We ran r²SCAN on Sr2CaAl (P4/mmm, No. 123) and found that its 450 nm reflectance is 40 %, its 550 nm reflectance is 60 %, its 633 nm reflectance is 69 % and its 650 nm reflectance is 71 %. When SmTiGe (P4/nmm) is calculated with r²SCAN, the 450 nm reflectance is 46 %, the 550 nm reflectance is 46 %, the 633 nm reflectance is 46 % and the 650 nm reflectance is 45 %. We ran r²SCAN on La2Pd6As (R-3m) and found that its 450 nm reflectance is 45 %, its 550 nm reflectance is 49 %, its 633 nm reflectance is 48 % and its 650 nm reflectance is 48 %. When Pd3Ag4 (Immm, No. 71) is calculated with r²SCAN, the 450 nm reflectance is 51 %, the 550 nm reflectance is 55 %, the 633 nm reflectance is 59 % and the 650 nm reflectance is 60 %. When Hf4CuSi3 (Pmm2, No. 25) is calculated with r²SCAN, the 450 nm reflectance is 46 %, the 550 nm reflectance is 48 %, the 633 nm reflectance is 50 % and the 650 nm reflectance is 50 %. When SrPtAl (Pbcm, No. 57) is calculated with r²SCAN, the 450 nm reflectance is 57 %, the 550 nm reflectance is 52 %, the 633 nm reflectance is 47 % and the 650 nm reflectance is 47 %. We ran r²SCAN on SrLaPd2In4 (Amm2, No. 38) and found that its 450 nm reflectance is 57 %, its 550 nm reflectance is 56 %, its 633 nm reflectance is 52 % and its 650 nm reflectance is 52 %. We ran r²SCAN on Sc11Cu4Al9 (Cmmm, No. 65) and found that its 450 nm reflectance is 55 %, its 550 nm reflectance is 56 %, its 633 nm reflectance is 56 % and its 650 nm reflectance is 56 %. When La2Pd5Ga5 (Pmmm, No. 47) is calculated with r²SCAN, the 450 nm reflectance is 45 %, the 550 nm reflectance is 52 %, the 633 nm reflectance is 53 % and the 650 nm reflectance is 55 %. We ran r²SCAN on Sc6Bi3As2Te (C2/m, No. 12) and found that its 450 nm reflectance is 45 %, its 550 nm reflectance is 42 %, its 633 nm reflectance is 40 % and its 650 nm reflectance is 40 %. When Ti3Cu2 (I4/mmm) is calculated with r²SCAN, the 450 nm reflectance is 54 %, the 550 nm reflectance is 53 %, the 633 nm reflectance is 58 % and the 650 nm reflectance is 57 %. We ran r2SCAN+rVV10 on Ba2CuAs3 (Fmmm) and found that its 450 nm reflectance is 42 %, its 550 nm reflectance is 41 %, its 633 nm reflectance is 41 % and its 650 nm reflectance is 41 %.